Q: What does r2SCAN give for YRhSn (space group P-62m)?
A: The ρ is 8.21 g/cm³, the energy above the lowest-energy combination of other phases is -52 meV atom⁻¹, the E_coh is 5.23 eV per atom and the electronic density of states at the Fermi level N(EF) is 0.59 per eV per atom.

Q: What does r2SCAN give for HfTiRu4Ge2 (space group R-3m)?
A: The ρ is 11.19 g/cm³, the energy above the lowest-energy combination of other phases is 7 meV atom⁻¹ and the E_coh is 6.22 eV per atom.

Task: estimate the r2SCAN result for Nd2Co2Ga (space group Immm).
Answer: ρ 7.79 g/cm³, energy above the lowest-energy combination of other phases 85 meV atom⁻¹ and electronic density of states at the Fermi level N(EF) 0.51 per eV per atom

Task: estimate the r2SCAN+rVV10 result for amorphous Ge0.1Sb0.25Te0.1Se0.55 (remark: a learned potential made the glass).
Answer: mass density 4.98 g/cm³

Task: estimate the r2SCAN result for amorphous Zr0.61Al0.2B0.19 (remark: a learned potential made the glass).
Answer: mass density 5.642 g/cm³, ⟨CN⟩ 11.62, average bond distance 2.952 Å and formation energy -0.265 eV per atom

Task: estimate the r2SCAN result for CaFeTeO6 (space group P312).
Answer: ρ 4.80 g/cm³ and E_coh 4.70 eV per atom

Task: estimate the r2SCAN+rVV10 result for amorphous silicon aluminum oxynitride (Al/(Si+Al) = 0.34, N/(N+O) = 0.4) (remark: a learned potential made the glass).
Answer: mass density 2.85 g/cm³

Q: What does r2SCAN+rVV10 give for BiTa3O9 (space group P21/m)?
A: The ρ is 8.98 g/cm³, the energy above the lowest-energy combination of other phases is 11 meV atom⁻¹ and the E_coh is 6.92 eV per atom.

Q: What does r2SCAN+rVV10 give for amorphous Hf0.69Sc0.16Ti0.15O1.92 (remark: a learned potential made the glass)?
A: The mass density is 7.83 g/cm³.

Task: estimate the r2SCAN result for WN (space group Pm-3m).
Answer: ρ 14.29 g/cm³, energy above the lowest-energy combination of other phases -14 meV atom⁻¹, E_coh 6.86 eV per atom and electronic density of states at the Fermi level N(EF) 0.26 per eV per atom
In the lab, WN (phase not stated) shows a density of 15940 kg/m³.

Task: estimate the r2SCAN result for LiCu3MgSi2S7 (space group Cc).
Answer: ρ 3.23 g/cm³, energy above the lowest-energy combination of other phases 35 meV atom⁻¹ and E_coh 4.05 eV per atom

Task: estimate the r2SCAN result for Ni3Cu2Zn3 (space group Immm).
Answer: ρ 8.97 g/cm³

Task: estimate the r2SCAN+rVV10 result for KCuS (space group Pnma).
Answer: ρ 2.61 g/cm³, energy above the lowest-energy combination of other phases 24 meV atom⁻¹ and E_coh 3.54 eV per atom

Task: estimate the r2SCAN result for MgLaCu2Zn2 (space group P-3m1).
Answer: ρ 6.248 g/cm³, mean NN distance 2.670 Å, unit-cell edge length a 4.299 Å, unit-cell edge length c 6.991 Å and average distance from the Cu site to its 10 nearest neighbors 2.844 Å

Task: estimate the r2SCAN+rVV10 result for Al2ZrS5 (space group C2/m).
Answer: ρ 3.14 g/cm³, energy above the lowest-energy combination of other phases 34 meV atom⁻¹ and E_coh 5.03 eV per atom

Q: What does r2SCAN+U give for LiCrO2 (space group R-3m)?
A: The ρ is 4.28 g/cm³.

Task: estimate the r2SCAN result for K2SrTaO4F (space group Cmcm).
Answer: ρ 4.14 g/cm³ and E_coh 5.57 eV per atom

Task: estimate the r2SCAN result for TiPt5Cd2 (space group P4/mmm).
Answer: ρ 16.18 g/cm³, E_coh 5.05 eV per atom and electronic density of states at the Fermi level N(EF) 0.268 per eV per atom

Task: estimate the r2SCAN result for CoNiSi4 (space group P4/mmm).
Answer: ρ 5.03 g/cm³, energy above the lowest-energy combination of other phases -27 meV atom⁻¹, E_coh 5.10 eV per atom and electronic density of states at the Fermi level N(EF) 0.17 per eV per atom

Task: estimate the r2SCAN+rVV10 result for amorphous silicon oxynitride (N/(N+O) = 0.3) (remark: a learned potential made the glass; the cells have voids).
Answer: mass density 2.45 g/cm³

Q: What does r2SCAN give for Sc3Ni2In3 (space group P-62m)?
A: The ρ is 6.54 g/cm³, the E_coh is 4.10 eV per atom and the electronic density of states at the Fermi level N(EF) is 0.55 per eV per atom.

Task: estimate the r2SCAN+U result for TiB2O5 (space group R3m).
Answer: ρ 3.17 g/cm³ and energy above the lowest-energy combination of other phases 159 meV atom⁻¹

Q: What does r2SCAN give for CoGe (space group P2_1/c)?
A: The ρ is 8.87 g/cm³, the energy above the lowest-energy combination of other phases is 120 meV atom⁻¹, the E_coh is 4.29 eV per atom and the electronic density of states at the Fermi level N(EF) is 0.07 per eV per atom.
Experiment gives CoGe (Ni3Sn4 type, C2/m) a density of 8.24 g/cm³ (pycnometric).

Q: What does r2SCAN+rVV10 give for amorphous La0.79Mg0.21O1.4 (remark: a learned potential made the glass)?
A: The mass density is 5.817 g/cm³, the elastic modulus (E) is 78.153 GPa, the average cation CN is 5.910, the average bond distance is 2.381 Å and the formation energy is -3.480 eV per atom.